{"formula": "K₄HfTi₃S₈", "sg": "R3̄m, rhombohedral", "xc": "MS0", "remark": "doubtful: it includes the strain energy of another functional's geometry", "mixing energy relative to KHfS₂ and KTiS₂ in the R3̄m structure [meV atom⁻¹]": -7.073}